Simulation summary

When Y4NiTe (space group Pnma) is calculated with r2SCAN, the yttrium 4d occupation number per atom is 2.2, the mean energy of the filled yttrium 4d states measured from the Fermi level is -1.56 eV, the nickel 3d occupation number per atom is 8.8, the mean energy of the filled nickel 3d states measured from the Fermi level is -1.93 eV, the tellurium 5s occupation number per atom is 1.6 and the mean energy of the filled tellurium 5s states measured from the Fermi level is -12.50 eV.